{"compound": "TiGeO4 (112)", "space_group": "I-4m2, #119", "system": "2 O termination above TiGe, from the bulk band edges", "method": "HSE06 hybrid DFT", "surface electron affinity [eV]": 5.21}